First-principles data

crystal, space group, case, theory, remark, photon energy at which the absorption coefficient reaches 1 μm⁻¹ with spin-orbit coupling [eV]
SnSbSF3, P1, "gap: HSE06, wavelength: 589, thickness: 500", "r2SCAN with spin-orbit coupling, by independent particles and with the shift to HSE06's gap, where absorption reaches 1 per μm", "by direct transitions alone, 0.19 eV above the indirect gap", 3.48
Sr2Ca2SbBr5, Immm, "gap: HSE06, wavelength: 589, thickness: 500", "r2SCAN with spin-orbit coupling, by independent particles and with the shift to HSE06's gap, where absorption reaches 1 per μm", -, 2.04